Calculated properties

| compound | space group | system | experimental value | theory | remark | energy of formation [eV per atom] |
|---|---|---|---|---|---|---|
| Sr3Co2O6 | R-3c | - | - | r2SCAN | - | -2.29 |
| BaGe | No. 63 | - | - | r2SCAN | - | -0.72 |
| Zn6SSeTe4 | P3m1 | - | - | r2SCAN | - | -0.63 |
| B20 NiSi | P213 | no spin | NiSi (Pnma): formation enthalpy -85.3 kJ/mol (298 K) | r2SCAN | - | -0.37 |
| Ga<sub>2</sub>Mo<sub>2</sub>Y | No. 139 | - | - | r2SCAN | - | -0.36 |
| Al<sub>8</sub>NiZr<sub>2</sub> | No. 123 | - | - | r2SCAN | - | -0.51 |
| ZnCuAs<sub>2</sub>O<sub>7</sub> | No. 14 | - | - | r²SCAN+U | - | -1.39 |
| Rb3Sn4 | Immm | - | - | r2SCAN | - | -0.28 |
| GeNbWO<sub>5</sub>N | No. 9 | - | - | r²SCANh | - | -1.91 |
| La<sub>2</sub>O<sub>2</sub>Te | No. 139 | - | - | PBE | - | -3.00 |
| Ga<sub>3</sub>Ni<sub>2</sub>Co | No. 123 | - | - | SevenNet-0 (machine-learned potential) | - | -0.35 |
| Sc2Rh3Sn | P-3m1 | - | - | r2SCAN | - | -0.97 |
| VWNi2 | P21/m | no spin | - | r2SCAN | - | -0.11 |
| HgCd<sub>4</sub>S<sub>2</sub>Se<sub>3</sub> | No. 160 | - | - | HSE06 | - | -0.68 |
| InPd<sub>7</sub>Ge<sub>2</sub> | No. 139 | - | - | r2SCAN | - | -0.51 |
| Au<sub>2</sub>SiSe<sub>3</sub> | No. 36 | - | - | HSE06 | doubtful: it relaxed to a cell whose proportions differ from the given one's by over 8% | -0.28 |
| PbTl<sub>6</sub>Cl<sub>8</sub> | No. 148 | - | - | r²SCAN+rVV10 | - | -1.23 |
| MoSi2-type AlAu<sub>2</sub> | - | - | AlAu2 (phase not stated): formation enthalpy -25 kcal/mol (298 K) | HSE06 | - | -0.33 |
| AlSe | No. 225 | - | - | r2SCAN | - | -0.43 |
| Sr4YMg5 | P4/mmm | - | - | r2SCAN | - | -0.05 |
| InZn<sub>4</sub>Ba<sub>2</sub>Si<sub>3</sub> | No. 115 | - | - | r2SCAN | - | -0.33 |
| Sn<sub>2</sub>Ni<sub>7</sub>GeAs<sub>2</sub> | No. 139 | - | - | r2SCAN | - | -0.20 |
| RhMn<sub>4</sub>Ta | No. 216 | - | - | r2SCAN | - | -0.06 |
| PdTe2 | P-3m1 | - | formation enthalpy -75.75 kJ/mol (298.15 K, solution calorimetry) | vdW-DF-cx | - | -0.34 |
| PbNa<sub>2</sub>Cl<sub>6</sub> | No. 164 | - | - | HSE06 | - | -1.18 |
| La<sub>2</sub>Ba<sub>2</sub>O<sub>2</sub>S<sub>3</sub> | No. 12 | - | - | PBEsol | - | -2.59 |
| BiGaS<sub>2</sub> | No. 166 | - | - | GAM | - | -0.26 |
| Ni<sub>2</sub>LaP<sub>4</sub> | No. 139 | - | - | r2SCAN | - | -0.82 |
| AlAg<sub>4</sub>Au<sub>5</sub> | No. 123 | - | - | r2SCAN | - | -0.14 |
| NiRuGa2 | Fm-3m | - | - | r2SCAN | - | -0.35 |
| Zn<sub>8</sub>Rh<sub>4</sub>Sr | No. 139 | - | - | r2SCAN | - | -0.40 |
| Au<sub>2</sub>KRbS<sub>2</sub> | No. 38 | - | - | PBEsol | - | -0.73 |